## O4 Pb1 Zn2 (Cmmm)
optB88-vdW results
unit cell volume (Z = 2): 185.5 Å³

## O1 Sc2 (C2/c)
DFT (PBEsol) results
conventional cell volume: 362.4 Å³
number of formula units Z: 8
volume per atom: 15.10 Å³

## Co4 Cu1 Fe3 (Im-3m)
r2SCAN meta-GGA results
volume of the conventional unit cell (16 atoms): 181.1 Å³

## SrCa2In3Bi6 (C2/m)
r2SCAN meta-GGA results
cell volume V (Z = 2): 722.0 Å³

## S2 Se1 Te3 Zn6 (P31m)
DFT (PBEsol) results
unit-cell volume (Z = 1): 287.6 Å³

## Ba3 Cr1 O5 (I4/mcm)
r²SCAN+U results
unit cell volume (Z = 4): 622.1 Å³

## MnP-type NiSi (Pnma)
PET-OMat-S (machine-learned potential) results
unit cell volume (Z = 4): 96.93 Å³

## C1 Nb2 Si1 (Pmmn)
r2SCAN meta-GGA results
conventional cell volume: 114.0 Å³
number of atoms in the cell: 8
volume per atom: 14.25 Å³

## Ga1 In1 O6 Sc2 (P-6m2)
DFT (PBE) results
cell volume (10 atoms): 123.9 Å³

## magnesium dichloride (P42/mnm)
MACE-MPA-0 (machine-learned potential) results
cell volume (6 atoms): 135.0 Å³
volume per atom: 22.50 Å³

## lithium orthothiophosphate (P-43m)
r2SCAN meta-GGA results
unit cell volume (Z = 1): 156.6 Å³

## Eu1 Pd4 Sn4 Sr1 (P4mm)
SevenNet-l3i5 (machine-learned potential) results
unit cell volume: 236.9 Å³
number of formula units Z: 1

## Al1 Cu2 Sc3 (P4/mmm)
r2SCAN meta-GGA results
cell volume (Z = 1): 106.7 Å³
volume per atom: 17.78 Å³

## N3 Nb1 V5 (Cm)
PET-OMat-S (machine-learned potential) results
unit cell volume (Z = 2): 200.6 Å³

## Cs2NaBiCl6 (Fm-3m)
r²SCAN+rVV10 results
unit cell volume: 1248 Å³
number of atoms in the cell: 40
volume per atom: 31.21 Å³

## RuRh (C2/m)
PET-MAD-S 1.6 (machine-learned potential) results
unit-cell volume (8 atoms): 108.5 Å³